Calculated properties

compound & symmetry & case & theory & remark & result \\
\hline
alpha-quartz SiO$_2$ & - & As$_\text{Si}$-Zr$_\text{Si}$ & DFT (r2SCAN) & - & E$_b$ (As$_\text{Si}^{+}$ + Zr$_\text{Si}^{0}$ ⇌ (As$_\text{Si}$–Zr$_\text{Si}$)$^{+}$, > 0 is attractive) 0.25 eV \\
cubic BAs & #216 & Be$_\text{B}$-Si$_\text{As}$ & DFT (r2SCAN) & - & E$_b$ (Be$_\text{B}^{-}$ + Si$_\text{As}^{-}$ ⇌ (Be$_\text{B}$–Si$_\text{As}$)$^{2-}$, > 0 is attractive) -1.20 eV \\
alpha-quartz GeO2 & P3121 & N on O's site next to a vacancy of O & PBE0 & N_O–v_O(-1) has rearranged away from the named sites & E$_b$ (N$_\text{O}^{-}$ + Vac$_\text{O}^{0}$ ⇌ (N$_\text{O}$–Vac$_\text{O}$)$^{-}$, > 0 is attractive) 0.67 eV \\
hafnon (HfSiO$_4$) & - & Ti$_\text{Hf}$-Vac$_\text{O}$ & DFT (r2SCAN) & - & E$_b$ (Ti$_\text{Hf}^{0}$ + Vac$_\text{O}^{2+}$ ⇌ (Ti$_\text{Hf}$–Vac$_\text{O}$)$^{2+}$, > 0 is attractive) 0.42 eV; E$_b$ (Ti$_\text{Hf}^{0}$ + Vac$_\text{O}^{+}$ ⇌ (Ti$_\text{Hf}$–Vac$_\text{O}$)$^{+}$, > 0 is attractive) 0.55 eV; E$_b$ (Ti$_\text{Hf}^{0}$ + Vac$_\text{O}^{0}$ ⇌ (Ti$_\text{Hf}$–Vac$_\text{O}$)$^{0}$, > 0 is attractive) 0.42 eV; E$_b$ (Ti$_\text{Hf}^{-}$ + Vac$_\text{O}^{0}$ ⇌ (Ti$_\text{Hf}$–Vac$_\text{O}$)$^{-}$, > 0 is attractive) 0.31 eV; E$_b$ (Ti$_\text{Hf}^{2-}$ + Vac$_\text{O}^{0}$ ⇌ (Ti$_\text{Hf}$–Vac$_\text{O}$)$^{2-}$, > 0 is attractive) 1.04 eV \\
beta-Si$_3$N$_4$ & - & Si$_\text{N}$-Si$_\text{N}$ & DFT (r2SCAN) & - & E$_b$ (Si$_\text{N}^{+}$ + Si$_\text{N}^{+}$ ⇌ (Si$_\text{N}$–Si$_\text{N}$)$^{2+}$, > 0 is attractive) -0.24 eV; E$_b$ (Si$_\text{N}^{-}$ + Si$_\text{N}^{+}$ ⇌ (Si$_\text{N}$–Si$_\text{N}$)$^{0}$, > 0 is attractive) 3.85 eV; E$_b$ (Si$_\text{N}^{-}$ + Si$_\text{N}^{-}$ ⇌ (Si$_\text{N}$–Si$_\text{N}$)$^{2-}$, > 0 is attractive) 0.36 eV \\
zinc-blende InP & - & C$_\text{P}$-Vac$_\text{In}$ & hybrid DFT (HSE06) & C_P–v_In(+3) can rearrange into a lower defect; C_P–v_In can rearrange into a lower defect; v_In(0) can rearrange into a lower defect; the host may rearrange around v_In(0); v_In can rearrange into a lower defect & E$_b$ (C$_\text{P}^{-}$ + Vac$_\text{In}^{0}$ + 4 h⁺ ⇌ (C$_\text{P}$–Vac$_\text{In}$)$^{3+}$, > 0 is attractive) 2.73 eV \\
4H-SiC & - & Sc$_\text{Si}$-Vac$_\text{C}$ & hybrid DFT (HSE06) & - & E$_b$ (Sc$_\text{Si}^{-}$ + Vac$_\text{C}^{2+}$ ⇌ (Sc$_\text{Si}$–Vac$_\text{C}$)$^{+}$, > 0 is attractive) 2.52 eV; E$_b$ (Sc$_\text{Si}^{-}$ + Vac$_\text{C}^{+}$ ⇌ (Sc$_\text{Si}$–Vac$_\text{C}$)$^{0}$, > 0 is attractive) 2.65 eV; E$_b$ (Sc$_\text{Si}^{-}$ + Vac$_\text{C}^{0}$ ⇌ (Sc$_\text{Si}$–Vac$_\text{C}$)$^{-}$, > 0 is attractive) 2.37 eV; E$_b$ (Sc$_\text{Si}^{-}$ + Vac$_\text{C}^{-}$ ⇌ (Sc$_\text{Si}$–Vac$_\text{C}$)$^{2-}$, > 0 is attractive) 2.39 eV \\
wurtzite AlN & #186 & C$_\text{N}$-Ge$_\text{Al}$ & hybrid DFT (HSE06) & - & E$_b$ (E$_F$ at midgap, > 0 is attractive) 1.44 eV; E$_b$ (E$_F$ at the CBM, > 0 is attractive) 0.16 eV; E$_b$ (neutral pair from neutral constituents, > 0 is attractive) 5.00 eV \\
diamond cubic Si & - & Te$_\text{Si}$-H$_\text{i}$ & hybrid DFT (HSE06) & - & E$_b$ (Te$_\text{Si}^{2+}$ + H$_\text{i}^{-}$ ⇌ (Te$_\text{Si}$–H$_\text{i}$)$^{+}$, > 0 is attractive) 1.99 eV \\
monoclinic HfO$_2$ & #14 & Lu$_\text{Hf}$-Mg$_\text{Hf}$ & hybrid DFT (HSE06) & the host may rearrange around Lu_Hf–Mg_Hf(0) & E$_b$ (neutral pair from neutral constituents, > 0 is attractive) 0.83 eV \\
rock-salt MgO & - & Vac$_\text{Mg}$-Vac$_\text{O}$ & PBE0 & - & E$_b$ (Vac$_\text{Mg}^{-}$ + Vac$_\text{O}^{2+}$ ⇌ (Vac$_\text{Mg}$–Vac$_\text{O}$)$^{+}$, > 0 is attractive) 2.01 eV; E$_b$ (Vac$_\text{Mg}^{2-}$ + Vac$_\text{O}^{2+}$ ⇌ (Vac$_\text{Mg}$–Vac$_\text{O}$)$^{0}$, > 0 is attractive) 2.61 eV; E$_b$ (Vac$_\text{Mg}^{2-}$ + Vac$_\text{O}^{+}$ ⇌ (Vac$_\text{Mg}$–Vac$_\text{O}$)$^{-}$, > 0 is attractive) 1.36 eV; E$_b$ (Vac$_\text{Mg}^{2-}$ + Vac$_\text{O}^{0}$ ⇌ (Vac$_\text{Mg}$–Vac$_\text{O}$)$^{2-}$, > 0 is attractive) 0.12 eV \\
baddeleyite (ZrO$_2$) & - & Nb$_\text{Zr}$-Vac$_\text{Zr}$ & hybrid DFT (HSE06) & v_Zr can rearrange into a lower defect & E$_b$ (Nb$_\text{Zr}^{+}$ + Vac$_\text{Zr}^{4-}$ ⇌ (Nb$_\text{Zr}$–Vac$_\text{Zr}$)$^{3-}$, > 0 is attractive) 1.19 eV; E$_b$ (Nb$_\text{Zr}^{0}$ + Vac$_\text{Zr}^{4-}$ ⇌ (Nb$_\text{Zr}$–Vac$_\text{Zr}$)$^{4-}$, > 0 is attractive) 0.33 eV \\
HfZrO4 & Pc & Si on Hf's site next to interstitial O, an ordered alloy & hybrid DFT (HSE06) & the host may rearrange around O_i(+2) & E$_b$ (Si$_\text{Hf}^{0}$ + O$_\text{i}^{2+}$ ⇌ (Si$_\text{Hf}$–O$_\text{i}$)$^{2+}$, > 0 is attractive) 1.53 eV \\
bixbyite In2O3 & Ia-3 & interstitial H next to interstitial H & hybrid DFT (HSE06) & - & E$_b$ (H$_\text{i}^{+}$ + H$_\text{i}^{+}$ ⇌ (H$_\text{i}$–H$_\text{i}$)$^{2+}$, > 0 is attractive) -0.29 eV \\
α-Ge & - & C$_\text{Ge}$-C$_\text{Ge}$ & DFT (r2SCAN) & - & E$_b$ (C$_\text{Ge}^{0}$ + C$_\text{Ge}^{0}$ ⇌ (C$_\text{Ge}$–C$_\text{Ge}$)$^{0}$, > 0 is attractive) -1.04 eV \\
cassiterite (SnO$_2$) & - & Ta$_\text{Sn}$-Vac$_\text{O}$ & hybrid DFT (HSE06) & - & E$_b$ (Ta$_\text{Sn}^{+}$ + Vac$_\text{O}^{2+}$ ⇌ (Ta$_\text{Sn}$–Vac$_\text{O}$)$^{3+}$, > 0 is attractive) -0.77 eV; E$_b$ (Ta$_\text{Sn}^{+}$ + Vac$_\text{O}^{0}$ ⇌ (Ta$_\text{Sn}$–Vac$_\text{O}$)$^{+}$, > 0 is attractive) -0.41 eV \\
InGaZnO$_4$ & #10 & Li$_\text{Zn}$-Mg$_\text{Zn}$, chemically ordered alloy & hybrid DFT (HSE06) & - & E$_b$ (Li$_\text{Zn}^{+}$ + Mg$_\text{Zn}^{0}$ ⇌ (Li$_\text{Zn}$–Mg$_\text{Zn}$)$^{+}$, > 0 is attractive) 0.11 eV; E$_b$ (Li$_\text{Zn}^{0}$ + Mg$_\text{Zn}^{0}$ ⇌ (Li$_\text{Zn}$–Mg$_\text{Zn}$)$^{0}$, > 0 is attractive) 0.02 eV; E$_b$ (Li$_\text{Zn}^{-}$ + Mg$_\text{Zn}^{0}$ ⇌ (Li$_\text{Zn}$–Mg$_\text{Zn}$)$^{-}$, > 0 is attractive) 0.03 eV \\
h-BN & #194 & B$_\text{N}$-C$_\text{N}$ & DFT (r2SCAN) & B_N(+1) may not be converged & E$_b$ (B$_\text{N}^{+}$ + C$_\text{N}^{0}$ ⇌ (B$_\text{N}$–C$_\text{N}$)$^{+}$, > 0 is attractive) 1.95 eV \\
cubic GaSb & - & Ga$_\text{Sb}$-Zn$_\text{Ga}$ & hybrid DFT (HSE06) & Ga_Sb(-1) may not be converged & E$_b$ (Ga$_\text{Sb}^{-}$ + Zn$_\text{Ga}^{-}$ ⇌ (Ga$_\text{Sb}$–Zn$_\text{Ga}$)$^{2-}$, > 0 is attractive) -0.28 eV \\
zinc-blende SiGe & - & Sb$_\text{Si}$-Vac$_\text{Ge}$, chemically ordered alloy & DFT (r2SCAN) & Sb_Si–v_Ge(0) can rearrange into a lower defect; Sb_Si–v_Ge can rearrange into a lower defect; v_Ge(-1) can rearrange into a lower defect & E$_b$ (Sb$_\text{Si}^{+}$ + Vac$_\text{Ge}^{-}$ ⇌ (Sb$_\text{Si}$–Vac$_\text{Ge}$)$^{0}$, > 0 is attractive) 1.42 eV \\
wurtzite ZnO & #186 & S$_\text{O}$-H$_\text{i}$ & PBE0 & - & E$_b$ (S$_\text{O}^{0}$ + H$_\text{i}^{+}$ ⇌ (S$_\text{O}$–H$_\text{i}$)$^{+}$, > 0 is attractive) 0.10 eV \\
CaF2 & Fm-3m & O on F's site next to a vacancy of F & hybrid DFT (HSE06) & - & E$_b$ (O$_\text{F}^{0}$ + Vac$_\text{F}^{+}$ ⇌ (O$_\text{F}$–Vac$_\text{F}$)$^{+}$, > 0 is attractive) 0.18 eV; E$_b$ (O$_\text{F}^{-}$ + Vac$_\text{F}^{+}$ ⇌ (O$_\text{F}$–Vac$_\text{F}$)$^{0}$, > 0 is attractive) 0.66 eV; E$_b$ (O$_\text{F}^{-}$ + Vac$_\text{F}^{0}$ ⇌ (O$_\text{F}$–Vac$_\text{F}$)$^{-}$, > 0 is attractive) 0.06 eV; E$_b$ (O$_\text{F}^{-}$ + Vac$_\text{F}^{-}$ ⇌ (O$_\text{F}$–Vac$_\text{F}$)$^{2-}$, > 0 is attractive) -0.59 eV \\
hexagonal La$_2$O$_3$ & #164 & Ge$_\text{La}$-Hf$_\text{La}$ & hybrid DFT (HSE06) & the host may rearrange around Ge_La–Hf_La(0) & E$_b$ (Ge$_\text{La}^{-}$ + Hf$_\text{La}^{+}$ ⇌ (Ge$_\text{La}$–Hf$_\text{La}$)$^{0}$, > 0 is attractive) 0.52 eV \\
zinc-blende GaP & F-43m & Te on P's site next to Te on P's site & hybrid DFT (HSE06) & - & E$_b$ (E$_F$ at the VBM, > 0 is attractive) -0.35 eV; E$_b$ (E$_F$ at midgap, > 0 is attractive) -0.35 eV \\
zinc-blende GaAs & - & Si$_\text{As}$-Sn$_\text{Ga}$ & DFT (r2SCAN) & - & E$_b$ (Si$_\text{As}^{-}$ + Sn$_\text{Ga}^{+}$ ⇌ (Si$_\text{As}$–Sn$_\text{Ga}$)$^{0}$, > 0 is attractive) 0.51 eV \\
cubic Y$_2$O$_3$ & - & Hf$_\text{Y}$-Hf$_\text{Y}$ & DFT (r2SCAN) & - & E$_b$ (Hf$_\text{Y}^{+}$ + Hf$_\text{Y}^{+}$ ⇌ (Hf$_\text{Y}$–Hf$_\text{Y}$)$^{2+}$, > 0 is attractive) -0.30 eV; E$_b$ (Hf$_\text{Y}^{0}$ + Hf$_\text{Y}^{+}$ ⇌ (Hf$_\text{Y}$–Hf$_\text{Y}$)$^{+}$, > 0 is attractive) -0.02 eV; E$_b$ (Hf$_\text{Y}^{0}$ + Hf$_\text{Y}^{0}$ ⇌ (Hf$_\text{Y}$–Hf$_\text{Y}$)$^{0}$, > 0 is attractive) 0.03 eV; E$_b$ (Hf$_\text{Y}^{-}$ + Hf$_\text{Y}^{0}$ ⇌ (Hf$_\text{Y}$–Hf$_\text{Y}$)$^{-}$, > 0 is attractive) 0.26 eV \\
monoclinic Ga$_2$O$_3$ & - & Fe$_\text{Ga}$-Ge$_\text{Ga}$ & PBE0 & - & E$_b$ (Fe$_\text{Ga}^{+}$ + Ge$_\text{Ga}^{+}$ ⇌ (Fe$_\text{Ga}$–Ge$_\text{Ga}$)$^{2+}$, > 0 is attractive) -0.26 eV; E$_b$ (Fe$_\text{Ga}^{0}$ + Ge$_\text{Ga}^{+}$ ⇌ (Fe$_\text{Ga}$–Ge$_\text{Ga}$)$^{+}$, > 0 is attractive) 0.02 eV; E$_b$ (Fe$_\text{Ga}^{-}$ + Ge$_\text{Ga}^{+}$ ⇌ (Fe$_\text{Ga}$–Ge$_\text{Ga}$)$^{0}$, > 0 is attractive) 0.48 eV \\
bixbyite Sc$_2$O$_3$ & - & Zr$_\text{Sc}$-Vac$_\text{Sc}$ & hybrid DFT (HSE06) & - & E$_b$ (E$_F$ at midgap, > 0 is attractive) 0.99 eV; E$_b$ (E$_F$ at the CBM, > 0 is attractive) 0.02 eV; E$_b$ (neutral pair from neutral constituents, > 0 is attractive) 3.78 eV \\
hexagonal GaN & - & C$_\text{N}$-H$_\text{i}$ & hybrid DFT (HSE06) & the host may rearrange around C_N(+3) & E$_b$ (E$_F$ at the VBM, > 0 is attractive) 0.15 eV \\
2H-MoS$_2$ & #194 & Cl$_\text{S}$-Ta$_\text{Mo}$ & hybrid DFT (HSE06) & - & E$_b$ (E$_F$ at the VBM, > 0 is attractive) 0.68 eV; E$_b$ (E$_F$ at midgap, > 0 is attractive) 0.68 eV; E$_b$ (E$_F$ at the CBM, > 0 is attractive) 0.20 eV; E$_b$ (neutral pair from neutral constituents, > 0 is attractive) 1.57 eV \\
sphalerite ZnTe & - & P$_\text{Te}$-P$_\text{Te}$ & DFT (r2SCAN) & - & E$_b$ (P$_\text{Te}^{-}$ + P$_\text{Te}^{-}$ ⇌ (P$_\text{Te}$–P$_\text{Te}$)$^{2-}$, > 0 is attractive) -0.35 eV \\
corundum (Al$_2$O$_3$) & - & Vac$_\text{Al}$-H$_\text{i}$ & DFT (r2SCAN) & the host may rearrange around v_Al–H_i(+1); v_Al can rearrange into a lower defect & E$_b$ (Vac$_\text{Al}^{0}$ + H$_\text{i}^{+}$ ⇌ (Vac$_\text{Al}$–H$_\text{i}$)$^{+}$, > 0 is attractive) 1.83 eV \\